r²SCAN+rVV10 gives MnSeS (C2/m) a magnetic moment on the selenium atom of -0.13 μ_B and a magnetic moment on the sulfur atom of -0.10 μ_B.
r2SCAN gives ZrNiPt (Cmcm) a V/N of 15.7 Å^3/atom.
MACE-MPA-0 (machine-learned potential) gives Cs2NiPdCoS4 (C2/m) (remark: doubtful: it relaxed to a cell whose proportions differ from the given one's by over 8%) a V/N of 27.4 Å^3/atom.
r2SCAN predicts that cubic Laves phase YCo2 (Fd-3m) has a d ln M/d ln V of 1.31 and a K of 117 GPa.
r2SCAN gives the holmium orthoaluminate (001) surface (Pnma) an E_surf of 1.89 J/m2.
r2SCAN gives ErGa (Cmcm) a L* of 73, an a* of -1, a color parameter b* of 7 and a colour coordinate C* (CIELAB) of 7.
r²SCAN+U+rVV10 predicts that K2CuBr4 (P4/mmm) has an electric field gradient Vzz at K of 0.32 ×10²¹ V/m², a η of the EFG at K of 0.66, an abs(CQ) for K of 0.460 MHz, a highest K NQR frequency of 0.246 MHz, an electric field gradient Vzz at Cu of -4.91 ×10²¹ V/m² and a η of the EFG at Cu of 0.00.
r2SCAN predicts that Sr2AuGa3Ge4 (P-4m2) has a D(EF) of 0.24 per eV per atom.